Computed values

According to LDA, GaCuBa2 [R3m, #160] has a modulus of rigidity (G) of 6 GPa and a modulus of elasticity of 16 GPa.
At the r2SCAN+rVV10 level, BiSbF8 [P21/m, #11] shows a dE_g/dP of -23.2 meV/GPa, a calculated band gap volume deformation potential of 0.85 eV, a calculated derivative of the smallest direct gap with respect to ln V of 0.60 eV and a hydrostatic bulk modulus of 36.4 GPa.
According to PET-OMAD-S (machine-learned potential), Ta3NbV2N6 [P-6] has a lowest optical-branch frequency at the BZ center (negative for an imaginary mode) of 164.4 cm^-1.
According to DD-RSH-CAM, strontium-site sodium in beta-strontium imide has a (−1/+1) defect level above the top of the valence band of 1.08 eV and a (−1/+1) defect level below the bottom of the conduction band of 3.03 eV.
At the r2SCAN with spin–orbit coupling level, n-type conduction in BiYO4 [C2/c, #15] shows a Seebeck coefficient (1e+18 cm⁻³ doping, 600 K) of -462 μV K⁻¹, a Seebeck coefficient (1e+19 cm⁻³ doping, 600 K) of -268 μV K⁻¹ and a Seebeck coefficient (1e+20 cm⁻³ doping, 600 K) of -106 μV K⁻¹.
According to r2SCAN, against HSE06's band edges, silicon-site boron in GeSiO4 [P3121, #152] has an acceptor ionization energy of 2.66 eV and a deepest defect transition level, from the nearer of the VBM and CBM of 2.66 eV.
According to r2SCAN, GaNi8 [I4/mmm, #139] (remark: without LO-TO splitting) has a highest-frequency Γ mode without LO–TO splitting of 273 cm^-1.
At the r2SCAN level, ZnSnB2O6 [R-3, #148] (at 300 K) shows an a-axis phonon thermal conductivity κph of 11 W/m·K, a lattice thermal conductivity along the b axis of 11 W/m·K and a c-axis phonon thermal conductivity kph of 8.4 W/m·K.
At the r2SCAN+rVV10 level, Sn4SbSe7 [Cm, #8] shows a D(EF) with spin-orbit interaction of 0.29 per eV per atom.
According to r2SCAN, Pd4Mg3Sr2 [Cmce, #64] has an unscreened intraband plasma energy of 3.09 eV, a minimum Drude plasma frequency over polarization directions of 2.92 eV, a lowest bulk plasmon energy of 7.24 eV, a plasmonic quality factor −ε1/ε2 at 633 nm of 0.70, a fraction of incident sunlight absorbed by an opaque specimen of 35 % and a luminous transmittance of a 10 nm thick film of 38 %.
According to r2SCAN, a neutral cadmium monovacancy in Al4CdAs4S [R3m, #160] (Cd-rich) has a ΔEf of 2.88 eV.
According to r2SCAN+rVV10 shifted to the HSE06 gap, K2BaBiH [P4/mmm] has a calculated onset energy in excess of the band gap Eg of 0.16 eV, a photon energy at which the direct absorption coefficient reaches 10 μm⁻¹ of 1.83 eV, an α_direct at λ = 589 nm of 14 per μm and an ideal PCE at 0.5 μm absorber thickness (direct transitions only) of 26.8 %.